We ran r²SCAN on BaB2O4 in R3c and found that its no is 1.679 and its index of refraction for c-polarized light is 1.561. Experiment gives it a refractive index of 1.6743 (single crystal, at 532 nm, in the basal plane) and a refractive index of 1.5548 (single crystal, at 532 nm, along c).